Calculated properties

According to PET-MAD-S 1.6 (machine-learned potential), SrCa$_{3}$N$_{2}$F$_{2}$ (R$\bar{3}$m, rhombohedral) has a cell volume per atom of 16.4 Å3/atom. At the r2SCAN+U level, Sr$_{2}$PuO$_{4}$ (Pbam, orthorhombic) shows a cell volume per atom of 16.2 Å3/atom. At the GGA-PBEsol level, BaLaZr$_{3}$Os$_{2}$SnS (P4/nmm, tetragonal) shows a cell volume per atom of 24.3 Å3/atom. At the r²SCAN level, monoclinic Fe2TeSeS2 (Pm) shows a cell volume per atom of 16.4 Å3/atom.